* ScPd4Ga2Al in R-3m: GGA-PBEsol cell volume (hexagonal axes) 358.2 Å³, number of formula units Z 3